DFT results

Formula  Symmetry  System  Functional  Remark  Result
TiWTc  Cmcm  -  r2SCAN meta-GGA  -  unscreened intraband plasma energy 5.62 eV; minimum principal-axis bare plasma energy ħω_p,min 4.25 eV; lowest plasmon excitation energy 11.10 eV; total solar absorptance of an opaque surface 41 %; luminous transmittance T_lum for a 10 nm thin film 13 %; width of the photon-energy range with hyperbolic dispersion 0.00 eV
aluminium vanadate  R-3  -  HSE06 hybrid DFT  -  computed band gap E_g 4.52 eV
Y3Co4Al4  I-43m  -  r2SCAN meta-GGA  -  net spin moment 0.00 μB per atom
Ag3Sn4Se8  C2/m  -  r2SCAN+rVV10  -  DOS at the Fermi level 0.33 per eV per atom
GaAlBAs3  Imm2  neutral V_{As} (next to 2 Al and 2 Ga), relative to the pure elements, supercell of 54 atoms  HSE06 hybrid DFT  doubtful: it includes the strain energy of another functional's geometry  defect formation enthalpy ΔH_f 2.73 eV
Na3BeAlSi2O8  P21212  -  r2SCAN meta-GGA  -  max. longitudinal piezo coefficient e 0.02 C/m²; longitudinal piezoelectric d constant maximised over direction 0.2 pC/N; largest piezoelectric shear constant d 1.4 pC/N; magnitude of the piezoelectric charge constant under hydrostatic pressure 0.0 pC/N; maximum longitudinal piezoelectric voltage coefficient 4.0 mV m/N; highest electromechanical coupling constant K² (thickness mode) 0.0 %
Sr2AgZn  Amm2  -  MACE-MPA-0 (machine-learned potential)  -  minimum optical phonon frequency ω_min at the Γ point (imaginary modes negative) 75.59 cm⁻¹
MgAl2VO6  P1  -  r2SCAN+U  -  spin splitting between the valence band edges 1.38 eV; absolute difference between majority- and minority-spin CBM energies 0.77 eV
(11-20) Cu2ZrSn surface  P63/mmc  -  RPBE  -  E_ads(H) from RPBE -0.49 eV; E_ads(O) from RPBE -0.96 eV; RPBE adsorption energy of H relative to that of O 0.46 eV
KCuCO3  C2/m  -  r2SCAN meta-GGA  -  net spin moment 0.00 μB per atom
boron trioxide-I  -  -  r2SCAN meta-GGA  -  max. EO coefficient r_ij 1.10 pm/V; largest product of the cubed refractive index and the Pockels coefficient 4.91 pm/V; largest n³r divided by the dielectric constant along the field 0.99 pm/V
FeGaSbO6  C2/c  -  r2SCAN+U  -  vibrational free energy at 50 K 69 meV per atom; vibrational free energy at 100 K 68 meV per atom; vibrational free energy at 200 K 60 meV per atom; vibrational free energy at 298 K 46 meV per atom; vibrational free energy at 600 K -35 meV per atom; vibrational free energy at 1000 K -198 meV per atom
BaCu(TeO3)2  C2/c  -  HSE06 hybrid DFT  -  largest unsigned sphere-projected magnetic moment among copper sites 0.72 Bohr magnetons
PbZnTe2  -  neutral V_{Zn} in a sheet, relative to the pure elements, supercell of 36 atoms  DFT (PBEsol)  -  defect formation enthalpy ΔH_f 1.45 eV
Ca2Mg5Si8O22F2  C2/m  (100) surface, ending in 2 O over 5 O, 4 Si and 4 O, from the bulk band edges  HSE06 hybrid DFT  -  E_vac − E_VBM 10.35 eV
Th2SnPbS6  P-1  2 + 2 superlattice  r2SCAN meta-GGA  -  hole eff. mass (directional harmonic avg.) 0.634 m0
KCaCl3  Pm-3m  electrons  r2SCAN with spin–orbit coupling  -  thermopower at 300 K for a doping level of 1e+18 cm⁻³ -395 μV/K; thermopower at 300 K for a doping level of 1e+19 cm⁻³ -205 μV/K; thermopower at 300 K for a doping level of 1e+20 cm⁻³ -64 μV/K
La2GeSb  Cmcm  -  r2SCAN+rVV10  -  interband part of Im ε(ω) at a photon energy of 0.5 eV 18; interband part of Im ε(ω) at a photon energy of 0.75 eV 17; interband part of Im ε(ω) at a photon energy of 1 eV 16; interband part of Im ε(ω) at a photon energy of 1.25 eV 12; interband part of Im ε(ω) at a photon energy of 1.5 eV 10; interband part of Im ε(ω) at a photon energy of 2 eV 13
strontium niobium oxynitride  Ima2  n-type carriers  HSE06 with spin–orbit coupling  -  thermopower at 600 K for a doping level of 1e+18 cm⁻³ -557 μV/K; thermopower at 600 K for a doping level of 1e+19 cm⁻³ -361 μV/K; thermopower at 600 K for a doping level of 1e+20 cm⁻³ -176 μV/K; thermopower at 600 K for a doping level of 1e+21 cm⁻³ -53 μV/K
Mg2NaAlSe4  I-42m  -  DFT (PBEsol)  without LO-TO splitting  highest optical phonon frequency at Γ 359 cm⁻¹
C12H16Cl4N2O6Pt  P-1  P = 2 GPa  r2SCAN+SOC  -  CBM effective mass 1.80 m0
ZnIn2SnAs4  I-42m  P_{As}, substitution level 1/16  r2SCAN meta-GGA  -  computed widest band gap in the vicinity of the Fermi level 0.225 eV; computed energy gap between occupied and unoccupied states 0.225 eV
Al3SbTe2  I4/mmm  -  r2SCAN meta-GGA  -  density of states N(E) averaged over approximately E_F ± 0.4 eV 0.284 states/eV per atom
ZrRhZnIn  F-43m  -  r2SCAN meta-GGA  -  Zr 4d projected DOS at the Fermi level (states/eV per Zr atom) 0.73; Rh 4d projected DOS at the Fermi level (states/eV per Rh atom) 0.42; Zn 3d projected DOS at the Fermi level (states/eV per Zn atom) 0.016; In 5s projected DOS at the Fermi level (states/eV per In atom) 0.008; In 5p projected DOS at the Fermi level (states/eV per In atom) 0.23